Computed values

Li$_3$Pb [Fm$\bar{3}$m] by r²SCAN -> minimum Li–Li interatomic distance 2.89 Å, shortest Li–Pb bond length 2.89 Å
KPrCr2O8 [P-3m1] by r²SCAN -> shortest Cr–O bond length 1.59 Å, shortest Pr–O bond length 2.37 Å, shortest K–O bond length 2.88 Å
La$_3$Ag$_2$In [P4/mmm] by r²SCAN -> shortest La–Ag bond length 3.30 Å, shortest La–In bond length 3.42 Å
ScRu$_2$In [P4/mmm] by r²SCAN -> shortest Ru–In bond length 2.77 Å, shortest Sc–Ru bond length 2.77 Å
Ag$_2$MnSnS$_4$ [I$\bar{4}$2m] by r²SCAN -> shortest Sn–S bond length 2.42 Å, shortest Mn–S bond length 2.43 Å, shortest Ag–S bond length 2.55 Å
La$_2$MgRuC [P4/mmm] by r²SCAN -> shortest Ru–C bond length 1.97 Å, shortest La–C bond length 2.71 Å, shortest La–Mg bond length 3.35 Å
Ag6Ga [R-3] by r²SCAN -> shortest Ag–Ga bond length 2.71 Å
ScTa$_2$Fe$_3$ [P4/mmm] by r²SCAN -> shortest Ta–Fe bond length 2.57 Å, shortest Sc–Fe bond length 2.79 Å
CePdF6 [P-31c] by r²SCAN -> shortest Pd–F bond length 2.15 Å, shortest Ce–F bond length 2.18 Å
CaPt$_4$As$_6$ [C2/c] by r²SCAN -> minimum As–As interatomic distance 2.41 Å, shortest Pt–As bond length 2.44 Å, shortest Ca–Pt bond length 2.93 Å
MgRu$_2$Ge [Fm$\bar{3}$m] by r²SCAN -> shortest Mg–Ru bond length 2.62 Å, shortest Ru–Ge bond length 2.62 Å
Cs3Y2I9 [P63/mmc] by r2SCAN+rVV10 -> shortest Y–I bond length 2.91 Å, shortest Cs–I bond length 4.09 Å
Cs2PdPt2S4 [Fmmm] by r2SCAN+rVV10 -> shortest Pt–S bond length 2.35 Å, shortest Pd–S bond length 2.37 Å, shortest Cs–S bond length 3.57 Å
V$_2$CS [R$\bar{3}$m] by r²SCAN -> shortest V–C bond length 2.06 Å, shortest V–S bond length 2.51 Å
Fe2NiPt [I-4m2] by r²SCAN -> shortest Fe–Ni bond length 2.60 Å, shortest Fe–Pt bond length 2.60 Å
Np$_3$Rh$_4$P$_4$ [Immm] by r²SCAN -> shortest Rh–P bond length 2.45 Å, shortest Np–P bond length 2.78 Å
AsTe$_2$ [P$\bar{3}$m1] by r2SCAN+rVV10 -> shortest As–Te bond length 2.93 Å
Pd$_6$GeSb$_2$ [P$\bar{6}$2m] by r²SCAN -> shortest Pd–Ge bond length 2.52 Å, shortest Pd–Sb bond length 2.65 Å
ScUF$_6$ [Fm$\bar{3}$m] by r2SCAN+U -> shortest Sc–F bond length 2.02 Å, shortest U–F bond length 2.33 Å
TlPbFeBr5 [C2/c] by r2SCAN+U+rVV10 -> shortest Fe–Br bond length 2.46 Å, shortest Pb–Br bond length 2.91 Å, shortest Tl–Br bond length 3.18 Å
Rb$_2$NaTlF$_6$ [C2/m] by r²SCAN -> shortest Tl–F bond length 2.16 Å, shortest Na–F bond length 2.24 Å, shortest Rb–F bond length 2.93 Å
Pd$_3$Au$_2$Zn [Cmmm] by r²SCAN -> shortest Pd–Zn bond length 2.55 Å, shortest Pd–Au bond length 2.75 Å
SrSc$_2$Mg$_9$ [R$\bar{3}$m] by r²SCAN -> minimum Mg–Mg interatomic distance 2.92 Å, shortest Sc–Mg bond length 3.30 Å, shortest Sr–Mg bond length 3.47 Å
Zr$_2$FeCu [P4/mmm] by r²SCAN -> shortest Zr–Fe bond length 2.77 Å, shortest Zr–Cu bond length 2.84 Å